Simulation summary

| compound | functional | remark | result |
|---|---|---|---|
| Bi(0001) in contact with PbO(001) (litharge type) | r2SCAN+rVV10 | this method failed a lab check: a work of adhesion's change between two substrates | work of separation W_sep 0.32 J m⁻²; work of adhesion (capped at twice the metal surface energy) 0.32 J m⁻²; equilibrium wetting angle θeq 88 deg |
| Fd-3m ZrW2(111) on P42/mnm ZnF2(101) | r2SCAN+rVV10 | this method failed a lab check: work of separation | work of separation W_sep 3.01 J m⁻² |
| Fd-3m ScNi2(111) on Pm-3m VTc(111) | r2SCAN+rVV10 | - | work of separation W_sep 4.15 J m⁻²; shortest interatomic distance across the interface 2.28 Å; ΔΦ (ScNi2 relative to VTc) 0.75 eV |
| LaZn5(0001) on Ir2P(100) | r2SCAN+rVV10 | - | work of separation W_sep 4.20 J m⁻²; shortest interatomic distance across the interface 2.46 Å; ΔΦ (LaZn5 relative to Ir2P) -0.61 eV |
| Pt(001) in contact with Sc2Si2O7(110) (thortveitite type) | r2SCAN+rVV10 | this method failed a lab check: a work of adhesion's change between two substrates | work of separation W_sep 0.99 J m⁻²; work of adhesion (capped at twice the metal surface energy) 0.99 J m⁻²; equilibrium wetting angle θeq 127 deg |
| Zr2Si(101) on hexagonal GaN(10-10) | r2SCAN+rVV10 | this method failed a lab check: work of separation | work of separation W_sep 2.68 J m⁻² |
| ScVO4(110) on Cu3AsS4(110) | r2SCAN+rVV10 | - | work of separation W_sep 0.33 J m⁻²; shortest interatomic distance across the interface 2.07 Å; interface dipole 0.22 eV |
| Co2FeAl(110) on TiAl3(001) | r2SCAN+rVV10 | - | work of separation W_sep 3.93 J m⁻²; shortest interatomic distance across the interface 2.38 Å |
| LiH(100) on tetragonal PbTiO3(100) | r2SCAN+rVV10 | - | work of separation W_sep 1.47 J m⁻²; shortest interatomic distance across the interface 1.96 Å; interface dipole -0.230 eV |
| ZnSe(110) on Ba2CaWO6(001) | r2SCAN+rVV10 | - | work of separation W_sep 0.867 J m⁻²; shortest interatomic distance across the interface 1.94 Å; interface dipole 2.37 eV |
| Pnma PdGe(101) on Pnma MoGe2(100) | r2SCAN+rVV10 | - | work of separation W_sep 3.59 J m⁻²; shortest interatomic distance across the interface 2.49 Å; ΔΦ (PdGe relative to MoGe2) -0.03 eV |
| Ag2SiO3(011) on TiO2(100) (P42/mnm) | r2SCAN+rVV10 | - | work of separation W_sep 1.08 J m⁻²; shortest interatomic distance across the interface 1.97 Å; interface dipole -1.60 eV |
| CoSn2(110) on BiOF(001) | r2SCAN+rVV10 | this method failed a lab check: work of separation | work of separation W_sep 0.42 J m⁻² |
| CdTe(110) on Y2S3(10-1) | r2SCAN+rVV10 | - | work of separation W_sep 0.40 J m⁻²; shortest interatomic distance across the interface 2.52 Å; interface dipole 0.29 eV |
| Ni(001) in contact with ZnAl2O4(001) (spinel type) | r2SCAN+rVV10 | this method failed a lab check: a work of adhesion's change between two substrates | work of separation W_sep 1.33 J m⁻²; work of adhesion (capped at twice the metal surface energy) 1.33 J m⁻²; equilibrium wetting angle θeq 123 deg |
| Pm-3m Cu3Au(100) on Pnma Sr2Si(001), fit 2 | r2SCAN+rVV10 | this method failed a lab check: work of separation | work of separation W_sep 1.85 J m⁻² |
| Pm-3m PrB6(111) on P4/nmm AcOBr(001) | r2SCAN+rVV10 | this method failed a lab check: work of separation | work of separation W_sep 0.300 J m⁻² |
| P-4m2 InGaSb2(112) [zincblende (110)] on F-43m CdSe(110), fit 2 | r2SCAN+rVV10 | - | ideal work of separation 1.03 J m⁻²; shortest interatomic distance across the interface 2.50 Å; interface dipole -0.29 eV |
| hexagonal MoS2(0001) on Bi2GeTe4(0001) | r2SCAN+rVV10 | - | work of separation W_sep 0.265 J m⁻²; shortest interatomic distance across the interface 3.47 Å; interface dipole 0.130 eV |
| P42/mnm CoF2(100) on Pnma YScO3(001) | r2SCAN+rVV10 | - | work of separation W_sep 2.46 J m⁻²; shortest interatomic distance across the interface 1.91 Å; interface dipole 1.69 eV |
| I-43d Bi4Ge3O12(110) on F-43m CuI(110) | r2SCAN+rVV10 | - | work of separation W_sep 0.328 J m⁻²; shortest interatomic distance across the interface 1.91 Å; interface dipole -0.516 eV |
| Cu(111) on V(100) | r2SCAN+rVV10 | - | work of separation W_sep 3.37 J m⁻²; shortest interatomic distance across the interface 2.39 Å; ΔΦ (Cu relative to V) 1.18 eV |
| Ag(111) in contact with SrMoO4(001) (scheelite type) | r2SCAN+rVV10 | this method failed a lab check: a work of adhesion's change between two substrates | work of separation W_sep 0.51 J m⁻²; work of adhesion (capped at twice the metal surface energy) 0.51 J m⁻²; equilibrium wetting angle θeq 126 deg |
| La10Si8O3(10-10) on ZrN(100) | r2SCAN+rVV10 | - | work of separation W_sep 1.61 J m⁻²; shortest interatomic distance across the interface 1.97 Å; ΔΦ (La10Si8O3 relative to ZrN) 0.868 eV |
| Mo(110) on BaF2(110) (fluorite structure) | r2SCAN+rVV10 | this method failed a lab check: a work of adhesion's change between two substrates | work of separation W_sep 0.57 J m⁻²; work of adhesion (capped at twice the metal surface energy) 0.57 J m⁻²; equilibrium wetting angle θeq 146 deg |
| PdCoO2(01-12) on NdPO4(010) | r2SCAN+rVV10 | this method failed a lab check: work of separation | work of separation W_sep 1.00 J m⁻² |
| Cu(111) in contact with SnO2(110) (rutile type) | r2SCAN+rVV10 | this method failed a lab check: a work of adhesion's change between two substrates | work of separation W_sep 1.70 J m⁻²; work of adhesion (capped at twice the metal surface energy) 1.70 J m⁻²; equilibrium wetting angle θeq 95 deg |
| tetragonal ZrO2(100) on Ca5P3O12F(11-20) | r2SCAN+rVV10 | - | work of separation W_sep 1.15 J m⁻²; shortest interatomic distance across the interface 2.13 Å; interface dipole 0.671 eV |
| P63/mcm Ti5Si3(10-10) on Fm-3m Li3Sb(110) | r2SCAN+rVV10 | this method failed a lab check: work of separation | work of separation W_sep 1.84 J m⁻² |
| Rh(111) on CsICl2(01-12), fit 2 | r2SCAN+rVV10 | this method failed a lab check: work of separation | work of separation W_sep 1.41 J m⁻² |
| NiSi2(111) on PtSn(10-10) | r2SCAN+rVV10 | - | work of separation W_sep 1.59 J m⁻²; shortest interatomic distance across the interface 2.42 Å; ΔΦ (NiSi2 relative to PtSn) 0.251 eV |
| C2/c Y2SiO5(11-1) on R-3c Al2O3(0001) | r2SCAN+rVV10 | - | work of separation W_sep 1.94 J m⁻²; shortest interatomic distance across the interface 1.72 Å; interface dipole -0.63 eV |